Calculated properties

formula & symmetry & experiment & functional & heat capacity at constant pressure at 300 K (r2SCAN) [J/(mol K)] \\
\hline
Al16Sb15Te & I-43m & - & r2SCAN, quasi-harmonic to first order, at constant pressure, with the electrons' part, if any & 736 \\
titanium(II) oxide (TiO) & No. 189 & TiO (phase not stated): heat capacity 39.9 J/(mol K) (298 K) & r2SCAN, quasi-harmonic to first order, at constant pressure, with the electrons' part, if any & 37.4 \\
LiMg$_{7}$B$_{16}$ & No. 191 & - & r2SCAN, quasi-harmonic to first order, at constant pressure, with the electrons' part, if any & 401 \\
L12 MnNi$_{3}$ & No. 221 & - & r2SCAN, quasi-harmonic to first order, at constant pressure, with the electrons' part, if any & 94.4 \\
Co$_{2}$FeGa & No. 225 & - & r2SCAN, quasi-harmonic to first order, at constant pressure, with the electrons' part, if any & 93.6 \\
antiperovskite Ce$_{3}$AlN & - & - & r2SCAN, quasi-harmonic to first order, at constant pressure, with the electrons' part, if any & 121.5 \\
Ir$_{2}$ZrIn & No. 139 & - & r2SCAN, quasi-harmonic to first order, at constant pressure, with the electrons' part, if any & 98.0 \\
GaCr$_{4}$Te$_{8}$ & No. 216 & - & r2SCAN, quasi-harmonic to first order, at constant pressure, with the electrons' part, if any & 317 \\
CaPt$_{3}$O$_{6}$ & No. 71 & - & r2SCAN, quasi-harmonic to first order, at constant pressure, with the electrons' part, if any & 195 \\
rhombohedral perovskite praseodymium orthoaluminate (PrAlO3) & - & - & r2SCAN, quasi-harmonic to first order, at constant pressure, with the electrons' part, if any & 93.5 \\
Ca3SbBO3 & P63/mmc & - & r2SCAN, quasi-harmonic to first order, at constant pressure, with the electrons' part, if any & 156.8 \\
orthorhombic MgGeN2 & Pna21 & - & r2SCAN+rVV10, quasi-harmonic to first order, at constant pressure, with the electrons' part, if any & 68.4 \\
BaGe$_{7}$P$_{12}$ & No. 148 & - & r2SCAN+rVV10, quasi-harmonic to first order, at constant pressure, with the electrons' part, if any & 438 \\
LiCa$_{3}$Al$_{6}$O$_{12}$ & No. 160 & - & r2SCAN, quasi-harmonic to first order, at constant pressure, with the electrons' part, if any & 381 \\
SrBi$_{2}$O$_{6}$ & No. 162 & - & r2SCAN, quasi-harmonic to first order, at constant pressure, with the electrons' part, if any & 180.9 \\
theta-aluminum(III) oxide (Al2O3) & - & Al2O3 (hexagonal, R-3c): heat capacity 79 J/(mol K) & r2SCAN, quasi-harmonic to first order, at constant pressure, with the electrons' part, if any & 80.0 \\
ScSbO4 & I-4m2 & - & r2SCAN, quasi-harmonic to first order, at constant pressure, with the electrons' part, if any & 109.8 \\
RuSi$_{4}$P$_{4}$ & No. 1 & - & r2SCAN, quasi-harmonic to first order, at constant pressure, with the electrons' part, if any & 180.9 \\
MgNbIrZn & No. 216 & - & r2SCAN, quasi-harmonic to first order, at constant pressure, with the electrons' part, if any & 93.6 \\
delafossite AuAlO$_{2}$ & No. 166 & - & r2SCAN, quasi-harmonic to first order, at constant pressure, with the electrons' part, if any & 74.8 \\
V$_{2}$GaC & No. 194 & - & r2SCAN, quasi-harmonic to first order, at constant pressure, with the electrons' part, if any & 80.8 \\
Mg2GeSiP4 & I-4 & - & r2SCAN, quasi-harmonic to first order, at constant pressure, with the electrons' part, if any & 170.4 \\
SrYScTe$_{4}$ & No. 10 & - & r2SCAN, quasi-harmonic to first order, at constant pressure, with the electrons' part, if any & 172.2 \\
K$_{4}$Si$_{23}$ & No. 223 & heat capacity 1159.6 J/(mol K) for K8Si46 (type-I clathrate, 298 K) & r2SCAN, quasi-harmonic to first order, at constant pressure, with the electrons' part, if any & 589 \\